Computed values

[r²SCAN] Ca2Th3Ge3C [P63/mcm]: magnetic moment = 0.00 μB per formula unit
[r²SCAN+rVV10] (H₃O)₄HfWF₁₂ [C2/m] (remark: the magnetic order is undecided): net magnetic moment = 2.00 μB/formula unit
[r²SCAN] YSc7 [Fm-3m]: M_tot per f.u. = 0.00 Bohr magnetons
[r²SCANh] HgZn₂Se₃ [Cc]: magnetic moment = 0.00 μB per formula unit
[r²SCAN] Ba₂RhOF₆ [Cc]: magnetic moment = 0.00 μB/formula unit
[r²SCAN] Nb₆C [P1̄]: magnetic moment per formula unit = 0.00 μB
[AM05] CoNiMn2 [P4/mmm]: total magnetic moment per formula unit = 8.87 μB
[HSE] InGa2AsP2 [Imm2]: net moment = 0.00 μB/formula unit
[GGA-PBEsol] La₃RuAl₂O₉ [Cmmm]: net magnetic moment = 0.47 μB/formula unit
[r²SCAN+D4] Hf(SeO₃)₂ (hafnium selenite) [P3̄]: total magnetic moment = 0.00 μB/formula unit
[r²SCAN] NaReO4 [I41/a]: total magnetic moment = 0.00 μB per formula unit
[r²SCAN] HgTeO₃ (mercury(II) tellurite) [Pnma]: magnetic moment = 0.00 μB per formula unit
[r²SCAN] PtIrTeSe₃ [P2/m]: magnetic moment = 0.00 μB/formula unit
[r²SCAN] CaNiAu₅As₃ [Pca2₁]: magnetic moment = 0.00 μB per formula unit
[r²SCAN] Ba₃Ga₃TaSi₂O₁₄ (BTGS) [P321]: magnetic moment = 0.00 μB/formula unit
[HSE06+D3] BaCuZnPTe [Pnma]: total spin moment = 0.00 μB per formula unit